{"formula": "rubidium manganese bromide Rb₂MnBr₄", "sg": "I4/mmm", "xc": "r2SCAN meta-GGA", "remark": "not the ground state", "magnetic moment per formula unit [μB]": 5.00}
{"formula": "AgRh3Ni3Pt2", "sg": "Cm", "xc": "r2SCAN+rVV10", "remark": "another spin order may be lower", "total spin moment [μB per formula unit]": 6.74}
{"formula": "strontium copper molybdenum oxide Sr₃Cu₂Mo₄O₁₆", "sg": "P1", "xc": "r2SCAN+U", "magnetic moment [μB per formula unit]": 0.00}
{"formula": "CoTi2Se4", "sg": "C2/m", "xc": "r2SCAN meta-GGA", "total magnetic moment per formula unit [μB]": 0.00}